ordered Mg0.5Zn0.5S (Pna2_1, No. 33); DD-RSH-CAM with spin-orbit coupling; calculated bandgap energy 4.88 eV
C8H7KO2S (P21/c), O vacancy, site 4e at 0.1 0.06 0.66, in equilibrium with the phases into which the crystal would decompose; r2SCAN+rVV10 with HSE06 band edges; formation energy in the +2 charge state with the Fermi level at the valence band maximum 0.24 eV; formation energy in the +1 charge state with the Fermi level at the valence band maximum 0.56 eV; formation energy in the 0 charge state with the Fermi level at the valence band maximum 2.26 eV; formation energy in the -1 charge state with the Fermi level at the valence band maximum 5.66 eV
C20H32CoN6O12 (P-1, No. 2); r2SCAN+rVV10; electron effective mass 4.50 m_0
Ag2CdCl6 (P2_1/c, No. 14); r2SCAN+rVV10; electron occupation of the 4d subshell per silver atom 9.5; VBM-referenced center of mass of the occupied Ag 4d partial DOS -3.24 eV; electron occupation of the 4d subshell per cadmium atom 10; VBM-referenced center of mass of the occupied Cd 4d partial DOS -7.21 eV; electron occupation of the 3p subshell per chlorine atom 5.5; VBM-referenced center of mass of the occupied Cl 3p partial DOS -2.31 eV
Ag2Au6Si (P-62m, No. 189); DFT (r2SCAN); electric field gradient Vzz at Ag 3.43 ×10²¹ V/m²; asymmetry parameter of the electric field gradient at Ag 0.00; electric field gradient Vzz at Si 1.29 ×10²¹ V/m²; asymmetry parameter of the electric field gradient at Si 0.00
Ag2O3 (Fdd2), temperature: 300, grain: 20, mass of: O, mass: 108.0; Boltzmann equation in r2SCAN, with O's mass set to 108; κl,avg (300 K, BTE, r2SCAN, mass of one element modified) 8.08 W m-1 K-1; largest eigenvalue of κ_lat (r2SCAN, phonon BTE, T = 300 K, one element's mass altered) 9.83 W m-1 K-1; r2SCAN BTE phonon thermal conductivity κph in the direction of poorest heat conduction at 300 K, with one element assigned a different mass 5.13 W m-1 K-1; ratio of κph along the most conductive direction to that along the least conductive at 300 K with one element assigned a different mass (Boltzmann transport, r²SCAN meta-GGA) 1.92; direction-averaged κL at 300 K without isotope scattering (r2SCAN phonon BTE, modified atomic mass for one element) 8.11 W m-1 K-1; r²SCAN BTE mode-averaged phonon linewidth normalized by frequency at 300 K with mass substitution on one element 0.70 %
Sb2Se (P-3m1, No. 164); r2SCAN+rVV10; volume per atom 29.1 Å^3/atom
C12H10F13IN2S (P-1, No. 2); r2SCAN+rVV10; mean C Bader volume 6.6 Å3; mean H Bader volume 6.0 Å3; mean N Bader volume 11.7 Å3; mean S Bader volume 24.8 Å3; mean I Bader volume 54.8 Å3; mean F Bader volume 14.2 Å3
RbCuCl3 (C2/c); r2SCAN+rVV10; compression modulus 20 GPa
NbPt (P4/mmm, No. 123); PBEsol+DMFT; highest long-lived on-site d-electron moment in the paramagnetic (PM) phase 0.086 Bohr magnetons; maximum instantaneous local moment of a d shell 1.725 Bohr magnetons; quasiparticle mass renormalization 1.078
HfSe2S (P21/m); hybrid DFT (HSE06); calculated minimum direct band gap 1.36 eV
Bi2CoPd3O8 (P-1); r2SCAN+U; imaginary dielectric function ε2 (interband only) at 3 eV 7.0; imaginary dielectric function ε2 (interband only) at 5 eV 9.1
C10H8O2 (P2_1, No. 4); r2SCAN+rVV10; dE_g/dP -63.2 meV/GPa; calculated ∂Eg/∂(ln V) 0.80 eV; calculated aV (lowest direct gap) 0.50 eV; bulk modulus of elasticity 12.7 GPa
TaNbCrFe (F-43m, No. 216); DFT (r2SCAN); L* 84; a* coordinate in CIELAB color space -1; CIELAB b* 4; C* (CIELAB color) 4
hexagonal La2O3 (P-3m1, No. 164), defect pair of hafnium incorporated on the lanthanum sublattice and interstitial oxygen; DFT (r2SCAN); ε(+2/+1) − Ev -0.04 eV; ε(+1/-1) − Ev 1.09 eV
CaYMg2Au4 (P4/mmm, No. 123); DFT (r2SCAN); compression modulus 76 GPa
CaMg2Sb2(0001) slab (P-3m1, No. 164), terminated by Mg over Sb, from the bulk band edges; r2SCAN+rVV10; surface ionization potential (IP) 3.79 eV
La3SeS3 (R-3, No. 148); r2SCAN+rVV10; La 5d partial density of states at the Fermi level per eV per La atom 0.80; La 4f partial density of states at the Fermi level per eV per La atom 0.10; Se 4p partial density of states at the Fermi level per eV per Se atom 0.041; S 3p partial density of states at the Fermi level per eV per S atom 0.039
Rb2NiAuBr6 (I4/mmm, No. 139); r2SCAN+U+rVV10; absolute local spin moment on Ni including SOC 1.47 Bohr magnetons; absolute local spin moment on Au including SOC 0.26 Bohr magnetons
C9H7CrO3 (P-1); r2SCAN+rVV10 shifted to the HSE06 gap; static refractive index n(0) 1.95; ion-clamped dielectric constant 3.82; index of refraction at 589 nm 2.07; long-wavelength birefringence 0.085; optical anisotropy Δn (589 nm) 0.198; Vd 8.3
V6GaGe (Pm-3, No. 200); r2SCAN + SOC; orbital magnetic moment of vanadium with spins along the b axis -0.011 Bohr magnetons; V orbital moment for magnetization along the c axis -0.011 Bohr magnetons
Cu2ScInO4 (P-3m1, No. 164), magnesium incorporated on the copper sublattice; hybrid DFT (HSE06) (remark: further charges may be stable); ε(+1/0) − Ev 2.04 eV; Ec − ε(+1/0) 0.07 eV
Ba2NdSbO6 (R-3, No. 148); DFT (r2SCAN); mean phonon frequency ⟨ω⟩ for Ba atoms 93 cm-1; mean phonon frequency ⟨ω⟩ for Nd atoms 158 cm-1; mean phonon frequency ⟨ω⟩ for Sb atoms 246 cm-1; mean phonon frequency ⟨ω⟩ for O atoms 375 cm-1
SrZn6 (Pnma); DFT (r2SCAN); heat of formation -0.18 eV atom⁻¹
LaGdCu2O2S2 (P4mm, No. 99); DFT (r2SCAN); electron effective mass mn* (density of states) 0.55 m_0; effective density of states in the conduction band at 300 K 1e+19 cm⁻³; ΔE to next CB (same spin) 0.01 eV; mh 1.2 m_0; hole DOS effective mass 2.5 m_0; effective DOS Nv (T = 300 K) 1e+20 cm⁻³
MgCo5(P2O7)4 (P-1); r2SCAN+U; elastic stiffness C24 -21.5 GPa; elastic stiffness C25 -5.7 GPa; elastic stiffness C26 10.9 GPa; elastic stiffness C34 -12.2 GPa; elastic stiffness C35 6.8 GPa; elastic stiffness C36 3.6 GPa
Mg2SeS (R-3m), Yb on Mg's site; r2SCAN with HSE06 band edges; emission FWHM at 300 K for electron capture in charge state +1 0.35 eV
SrCu11 (I41/amd), (100) surface; DFT (r2SCAN); r²SCAN adsorption energy E_ads of molecularly adsorbed CH4 -0.10 eV
C8H18N2O4 (C2/m, No. 12); HSE06+D3(BJ) (remark: without LO-TO splitting); highest-frequency Γ mode without LO–TO splitting 3170 cm-1
Tl2In3I5 (C2/m, No. 12); r2SCAN+rVV10; dE_g/dP -240 meV/GPa; calculated ∂Eg/∂(ln V) 4.29 eV; calculated aV (lowest direct gap) 4.29 eV; bulk modulus of elasticity 17.9 GPa
trigonal Bi2Ge2Te5; r2SCAN+rVV10; electron occupation of the 5s subshell per tellurium atom 1.8; Te 5s-band center vs. EF (occupied states) -11.77 eV; electron occupation of the 5p subshell per tellurium atom 4.2; Te 5p-band center vs. EF (occupied states) -3.33 eV
Y2RhPt3Si4 (P-4m2); DFT (r2SCAN); average QTAIM charge of Y 1.80 e; average QTAIM charge of Rh -0.85 e; average QTAIM charge of Pt -2.11 e; average QTAIM charge of Si 0.89 e